Calculated properties

| Crystal | Symmetry | Method | Remark | Result |
|---|---|---|---|---|
| HfSBr | R3m | r²SCAN+rVV10 | the magnetic order is undecided | magnetic moment 0.80 μB per formula unit |
| Ba3Ir4Sb4 | I-43m | r²SCAN+rVV10 | - | total spin moment 1.97 μB per formula unit |